Simulation summary

Ca3ZnO4 in P4/mmm; r2SCAN; unit cell volume 102.6 Å³; number of atoms in the cell 8; volume per atom 12.83 Å³
Nb3Pt4 in I4/mmm; r2SCAN-L; unit cell volume 235.4 Å³; number of formula units Z 2
MoCu4Al3 in P4/mmm; r2SCAN+rVV10; unit cell volume 103.8 Å³; number of atoms in the cell 8; volume per atom 12.98 Å³
In2Ga5AlP8 in P3m1; PBEsol; unit cell volume 342.5 Å³; number of formula units Z 1
Lu2Zn17 in R-3m; PET-OMat-S (machine-learned potential); unit cell volume (hexagonal axes) 904.1 Å³; number of atoms in the cell 57
MgHg3O4 in P3m1; PBE; unit cell volume 133.9 Å³; number of formula units Z 1
Ge2SnTiO6 in P4/mmm; MACE-MPA-0 (machine-learned potential); unit cell volume (10 atoms) 125.2 Å³
beta-MgMoO4 in C2/m; r2SCAN; unit cell volume 644.2 Å³; number of atoms in the cell 48
Cu5ZnGe5O14(CO4) in P1; r2SCAN+U; unit cell volume (Z = 1) 486.0 Å³
WIr in Cmmm; PBEsol; unit cell volume 119.3 Å³; number of atoms in the cell 8; volume per atom 14.92 Å³
δ-NbN; revTPSS; unit cell volume (Z = 4) 87.73 Å³
Zr2TiN in Immm; PBEsol; unit cell volume 131.6 Å³; number of formula units Z 2
Pb4GeS2Se3 in R-3m; r2SCAN+rVV10; unit cell volume (hexagonal axes) 791.7 Å³; number of atoms in the cell 30; volume per atom 26.39 Å³
BaIn6Al2 in P4/mmm; HSE03+SOC; unit cell volume 242.1 Å³; number of formula units Z 1; volume per atom 26.90 Å³
Nb2CN in P3m1; PBEsol; unit cell volume 87.82 Å³; number of atoms in the cell 8
Tl2MoS4 in I-42m; r2SCAN+rVV10; unit cell volume (14 atoms) 405.3 Å³; volume per atom 28.95 Å³
cubic ScH3; r2SCAN; unit cell volume 107.0 Å³; number of formula units Z 4
Ag2CdSiS3Se in Cm; LDA; unit cell volume (16 atoms) 346.8 Å³
CsK3Pb4O6 in R3; LDA; unit cell volume (hexagonal axes) 892.9 Å³; number of formula units Z 3; volume per atom 21.26 Å³
BaSr2Ca2O5 in C2/m; r2SCAN; unit cell volume 332.1 Å³; number of atoms in the cell 20
SrCaMnNbO6 in I-4m2; r2SCAN+U; unit cell volume 246.6 Å³; number of atoms in the cell 20
Au7Ni3 in C2/m; r2SCAN; unit cell volume (Z = 2) 309.5 Å³; volume per atom 15.48 Å³
CdMnGa4S8 in P-4; r2SCAN; unit cell volume (Z = 1) 313.0 Å³
Fr2ZrTe3 in Cmcm; r2SCAN+rVV10; unit cell volume 1096 Å³; number of atoms in the cell 24